BaIrRhSi2 (I-4m2)
functional: r²SCAN
plasma frequency: 3.26 eV
rms Fermi velocity: 6.31 ×10⁵ m/s
resistivity times mean free path: 30.2 ×10⁻¹⁶ Ω m²
lowest plasma frequency: 2.80 eV
highest plasma frequency: 4.03 eV
resistivity times mean free path along best axis: 22.7 ×10⁻¹⁶ Ω m²

AlIr2Li2Mg3 (P-4m2)
functional: r²SCAN
plasma frequency: 5.66 eV
rms Fermi velocity: 8.03 ×10⁵ m/s
resistivity times mean free path: 12.7 ×10⁻¹⁶ Ω m²
lowest plasma frequency: 5.20 eV
highest plasma frequency: 5.87 eV
resistivity times mean free path along best axis: 11.8 ×10⁻¹⁶ Ω m²

YRh6Ga5 (Cmmm)
functional: r²SCAN
plasma frequency: 3.67 eV
rms Fermi velocity: 4.73 ×10⁵ m/s
resistivity times mean free path: 19.8 ×10⁻¹⁶ Ω m²
lowest plasma frequency: 3.43 eV
highest plasma frequency: 3.91 eV
resistivity times mean free path along best axis: 15.5 ×10⁻¹⁶ Ω m²

Pd3S2 (R32)
functional: r²SCAN
plasma frequency: 3.21 eV
rms Fermi velocity: 4.37 ×10⁵ m/s
resistivity times mean free path: 22.2 ×10⁻¹⁶ Ω m²
lowest plasma frequency: 3.14 eV
highest plasma frequency: 3.33 eV
resistivity times mean free path along best axis: 21.4 ×10⁻¹⁶ Ω m²

MgPtTiZn (F-43m)
functional: r²SCAN
plasma frequency: 2.63 eV
rms Fermi velocity: 2.65 ×10⁵ m/s
resistivity times mean free path: 23.1 ×10⁻¹⁶ Ω m²

La2Ni2Si (Immm)
functional: r²SCAN
plasma frequency: 2.90 eV
rms Fermi velocity: 3.20 ×10⁵ m/s
resistivity times mean free path: 19.7 ×10⁻¹⁶ Ω m²
lowest plasma frequency: 2.41 eV
highest plasma frequency: 3.55 eV
resistivity times mean free path along best axis: 13.6 ×10⁻¹⁶ Ω m²

AuLa2Pd4Si3 (P-4m2)
functional: r²SCAN
plasma frequency: 4.38 eV
rms Fermi velocity: 5.07 ×10⁵ m/s
resistivity times mean free path: 14.0 ×10⁻¹⁶ Ω m²
lowest plasma frequency: 3.18 eV
highest plasma frequency: 4.87 eV
resistivity times mean free path along best axis: 11.5 ×10⁻¹⁶ Ω m²

Au6PdSn (P-6m2)
functional: r²SCAN
plasma frequency: 5.44 eV
rms Fermi velocity: 8.17 ×10⁵ m/s
resistivity times mean free path: 14.4 ×10⁻¹⁶ Ω m²
lowest plasma frequency: 5.06 eV
highest plasma frequency: 6.13 eV
resistivity times mean free path along best axis: 11.5 ×10⁻¹⁶ Ω m²